When Li3Ce2PaS6 [C2/m, No. 12] is calculated with r²SCAN, the site moments (Ce) is 1.11 μB and the site moments (Pa) is 1.07 μB.